DFT results

Compound & Space group & Case & Method & Result \\
\hline
LaCu4Ga6 & P-6m2 & - & r2SCAN meta-GGA & Drude plasma frequency 4.92 eV; rms Fermi velocity ⟨v_F²⟩^(1/2) 6.65 ×10⁵ m/s; resistivity–mean free path product (ρλ) 15.0 ×10⁻¹⁶ Ω m²; lowest plasma frequency ω$_p$ 4.59 eV; plasma frequency along the direction where it is highest 5.52 eV; ρ × λ (best axis) 12.5 ×10⁻¹⁶ Ω m² \\
ZnCa$_2$N$_2$ & I4/mmm & - & HSE06 hybrid DFT & net magnetization 0.0 μB per atom \\
MnTlCsCl$_4$ & P4/nmm & - & Slack's formula on r2SCAN+U+rVV10's elastic constants & Slack-model lattice thermal conductivity κ$_L$ at 300 K 0.141 W m⁻¹ K⁻¹ \\
CuHf$_3$ & P4/mmm & - & r2SCAN+rVV10 & ΔH$_f$ -0.1 eV atom⁻¹ \\
RhCo$_2$Mn$_3$As$_3$ & Amm2 & - & r2SCAN meta-GGA & calculated band-gap energy 0.0 eV \\
AlLiKRbF$_6$ & R$\bar{3}$m & - & r2SCAN meta-GGA & ΔE$_{hull}$ 4 meV per atom; E$_{coh}$ 4.68 eV atom⁻¹; crystal density 3.49 g/cm³ \\
Au$_2$Ag$_2$Pd & Pmmm & 1/1 superlattice & DFT (PBEsol) & atomic volume 16 Å3/atom \\
CrSrF$_4$ & I4/mcm & absolute temperature 600 K & r2SCAN+U & cutoff frequency for 50% of the phonon heat transport in 100 nm grains 58 cm⁻¹; cutoff frequency for 90% of the phonon heat transport in 100 nm grains 205 cm⁻¹ \\
BaSb$_3$ & C2/m & - & r2SCAN+rVV10 & density of states at the Fermi level with spin-orbit coupling 0.12 per eV per atom \\
CuAu-I ordered In$_{0.5}$Ga$_{0.5}$As & - & absolute temperature 600 K & r2SCAN+rVV10 & median mean free path (MFP) of heat-conducting phonons 100 nm; thermal-conductivity-weighted median phonon group velocity 2.3 km/s; median τ$_{ph}$ (heat carriers) 42 ps \\
MnFeCo2Ni4 & Pmm2 & - & SevenNet-0 (machine-learned potential) & ΔH$_f$ 0.0 eV atom⁻¹ \\
MoP$_4$O$_{12}$ & P$\bar{1}$ & - & r2SCAN+U & Pugh's ratio B/G 1.10; v$_l$ 4.92 km/s; transverse acoustic velocity 3.16 km/s; mean sound velocity v$_m$ 3.47 km/s; Debye characteristic temperature 439 K; minimum phonon thermal conductivity 1.1 W m⁻¹ K⁻¹ \\